First-principles data

| crystal | space group | method | result |
|---|---|---|---|
| Rb2SbO(OH)5 | P-1 | r2SCAN meta-GGA | unit cell volume (28 atoms) 332.1 Å³; volume per atom 11.86 Å³ |
| Al4InNAs4 | Imm2 | r2SCAN+rVV10 | volume of the conventional unit cell 414.9 Å³; number of formula units Z 2 |
| Ho3Ta2B10 | P6/mmm | DFT (PBE) | volume of the unit cell (15 atoms) 158.7 Å³; volume per atom 10.58 Å³ |
| ordered AlP0.75Sb0.25 | R3m | r2SCAN-L | volume of the conventional unit cell (hexagonal axes, 24 atoms) 536.3 Å³; volume per atom 22.34 Å³ |
| Al3NAs2 | I-4m2 | PET-OMat-S (machine-learned potential) | unit cell volume (Z = 2) 218.0 Å³; volume per atom 18.17 Å³ |
| Fe8Ag | I4/mmm | MACE-MPA-0 (machine-learned potential) | unit cell volume 226.0 Å³; number of atoms in the cell 18; volume per atom 12.55 Å³ |
| Ba10Bi4O3 | I4/mmm | r2SCAN+rVV10 | unit-cell volume 1150 Å³; number of atoms in the cell 34 |
| BaHgSn | P6_3/mmc | r2SCAN meta-GGA | unit cell volume (6 atoms) 205.4 Å³; volume per atom 34.24 Å³ |
| Cd2GaNbO6 | P4/mmm | DFT (PBEsol) | volume of the conventional unit cell 120.6 Å³; number of atoms in the cell 10; volume per atom 12.06 Å³ |
| MgPb2SnTe4 | C2/m | PET-OMat-S (machine-learned potential) | cell volume V (Z = 2) 521.1 Å³ |
| Sc3BPb | Pm-3m | r2SCAN meta-GGA | unit cell volume (5 atoms) 101.9 Å³ |
| K5(PO4)F2 | Amm2 | r2SCAN meta-GGA | unit cell volume 427.7 Å³; number of formula units Z 2 |
| TaW2N3 | I4/mmm | r2SCAN meta-GGA | cell volume (12 atoms) 129.1 Å³ |
| TiNiP | P6_3/mmc | DFT (PBEsol) | conventional cell volume 77.03 Å³; number of atoms in the cell 6; volume per atom 12.84 Å³ |
| RuGa2 | P4/mmm | r2SCAN meta-GGA | cell volume 50.16 Å³; number of atoms in the cell 3 |
| Rh2NiAl3 | P4/mmm | DFT (PBEsol) | cell volume 76.17 Å³; number of formula units Z 1; volume per atom 12.70 Å³ |
| MgCd2STe2 | P3m1 | HSE06 hybrid DFT | conventional cell volume 187.9 Å³; number of atoms in the cell 6 |
| bcc Nb | - | DFT (PBE) | unit-cell volume 36.44 Å³; number of atoms in the cell 2; volume per atom 18.22 Å³ |
| Rb5SrNbAs4 | Cc | r2SCAN+rVV10 | conventional cell volume (Z = 4) 1567 Å³ |
| Y5Bi4Se | I4/m | r2SCAN meta-GGA | volume of the unit cell 601.9 Å³; number of formula units Z 2 |
| InGaSSe | P-6m2 | PET-OMat-S+D3(BJ) (machine-learned potential) | unit cell volume (8 atoms) 202.1 Å³; volume per atom 25.27 Å³ |
| Li4Br3(ClO2)3 | Pm | r2SCAN+rVV10 | cell volume V 320.0 Å³; number of formula units Z 1; volume per atom 20.00 Å³ |
| Na3MnZr2Se6 | C2/m | r2SCAN meta-GGA | unit-cell volume 547.7 Å³; number of atoms in the cell 24 |
| Sb2S3 | C2/m | PBE+D3(BJ) | unit-cell volume 476.6 Å³; number of atoms in the cell 20; volume per atom 23.83 Å³ |